Co$_{6}$Ta$_{6}$Si (space group R$\bar{3}$m, no. 166) | PBEsol | calculated energy gap 0.00 eV
PdPt3 (space group Cmmm) | HSE06 | calculated energy gap 0.00 eV
ScSF (space group P4/nmm, no. 129) | HISS+SOC | calculated energy gap 2.08 eV
CuCeNTe (space group P4/nmm, no. 129) | r2SCAN | calculated energy gap 0.27 eV
Au$_{3}$Ag$_{2}$MgCa (space group C2, no. 5) | HSE12s | calculated energy gap 0.00 eV
VThO$_{4}$ (space group I4$_{1}$/amd, no. 141) | HSE06 | calculated energy gap 2.48 eV
Na2CdSiSe4 (space group I-42m) | WC | calculated energy gap 1.02 eV
ZnH$_{2}$F$_{14}$As$_{2}$ (space group P$\bar{1}$, no. 2) | HSE06 | calculated energy gap 7.49 eV